Simulation summary

r2SCAN+rVV10 gives rhombohedral InBO$_{3}$(10$\bar{1}$4) covered by tetragonal TeO$_{2}$(100) an interface separation energy of 0.756 J/m2, a minimum atom–atom distance between film and substrate of 2.17 Å and an interfacial dipole shift of -1.20 eV.